Calculated properties

Formula; Space group; System; Theory; r2SCAN BTE lattice thermal conductivity along c at room temperature [W/(m K)]
MgGeF₆ (magnesium hexafluorogermanate); R3̄; temperature: 300; r²SCAN; 9.52
spinel MgRh₂O₄; Fd3̄m; temperature: 300; r²SCAN; 55.40
NaAgIn₂Se₄; R3̄m; temperature: 300; r2SCAN+rVV10; 0.64
Cs2Pb2O3; I213; temperature: 300; r²SCAN; 0.83